{"compound": "NaHCl2", "space_group": "Pnnm, #58", "method": "PBEsol", "formation energy [eV/atom]": -1.23}
{"compound": "CaWO4", "space_group": "I41/amd", "method": "HSE06", "remark": "doubtful: it includes the strain energy of another functional's geometry", "formation energy [eV/atom]": -2.63, "expt.": "CaWO4 (I41/a): formation enthalpy -1645.2 kJ/mol (single crystal, 298 K)"}
{"compound": "Li4FeRh5O11", "space_group": "P6_3/mmc, #194", "method": "r2SCAN+U", "formation energy [eV/atom]": -1.43}
{"compound": "BaMnNiAs2", "space_group": "I-4m2, #119", "method": "r2SCAN", "formation energy [eV/atom]": -0.82}
{"compound": "Cu3Bi", "space_group": "I4/mmm", "method": "PET-OMat-S (machine-learned potential)", "formation energy [eV/atom]": 0.25}
{"compound": "La3CoGa3", "space_group": "C2/m", "method": "r2SCAN", "formation energy [eV/atom]": -0.52}
{"compound": "SrTb2Se4", "space_group": "Pnma", "method": "r2SCAN", "formation energy [eV/atom]": -2.27}
{"compound": "RbKCdO2", "space_group": "I4mm", "method": "r2SCAN", "formation energy [eV/atom]": -1.21}
{"compound": "Ca3La3In2", "space_group": "R-3m, #166", "method": "r2SCAN", "formation energy [eV/atom]": -0.32}
{"compound": "Y4Mg3Pt2", "space_group": "P2/m, #10", "method": "r2SCAN", "formation energy [eV/atom]": -0.67}
{"compound": "CaMn(CO3)2", "space_group": "R-3, #148", "method": "r2SCAN+U", "formation energy [eV/atom]": -2.19}
{"compound": "Ruddlesden–Popper Sr3Ti2O7", "method": "r2SCAN", "formation energy [eV/atom]": -3.40}
{"compound": "Hf2ZrTaSi2", "space_group": "Fmm2, #42", "method": "HSE06", "remark": "doubtful: it includes the strain energy of another functional's geometry", "formation energy [eV/atom]": -0.78}
{"compound": "CaScHf4Pt4Cu2Sn5Sb", "space_group": "P3m1, #156", "method": "r2SCAN", "formation energy [eV/atom]": -0.93}
{"compound": "TbCoIn5", "space_group": "P4/mmm, #123", "method": "r2SCAN", "formation energy [eV/atom]": -0.32}
{"compound": "YMgAu2Al2", "space_group": "P-3m1", "method": "r2SCAN", "formation energy [eV/atom]": -0.69}